Crystal & Symmetry & Method & Result \\
\hline
GaCd2Ni3 & P4/mmm & DFT (PBEsol) & unit cell volume (6 atoms) 81.37 Å³ \\
ZnPd5 & Cmmm & DFT (PBEsol) & unit cell volume (12 atoms) 171.6 Å³; volume per atom 14.30 Å³ \\
TiGeSi & F222 & revPBE & unit cell volume 372.5 Å³; number of formula units Z 8 \\
Ba3Ti3O12B2 & P31m & r2SCAN meta-GGA & unit cell volume (20 atoms) 258.0 Å³; volume per atom 12.90 Å³ \\
L12 Ir3Sc & - & r2SCAN meta-GGA & unit cell volume (Z = 1) 60.16 Å³ \\
In7AlN4P4 & P3m1 & r2SCAN meta-GGA & unit cell volume 315.2 Å³; number of atoms in the cell 16 \\
Sr2HfIrO6 & C2/m & r2SCAN meta-GGA & unit cell volume 258.8 Å³; number of atoms in the cell 20; volume per atom 12.94 Å³ \\
PuCo2B2 & I4/mmm & r2SCAN meta-GGA & unit cell volume (10 atoms) 120.2 Å³ \\
Si5C & P3m1 & PET-OMAD-S (machine-learned potential) & unit cell volume 99.04 Å³; number of atoms in the cell 6 \\
NaScPd2 & Fm-3m & DFT (PBE) & unit cell volume 287.0 Å³; number of formula units Z 4 \\
MoCoNiSi3 & Pm & r2SCAN meta-GGA & unit cell volume 161.6 Å³; number of atoms in the cell 12 \\
Ni2MgSi & P63/mmc & r2SCAN meta-GGA & unit cell volume (Z = 2) 105.3 Å³ \\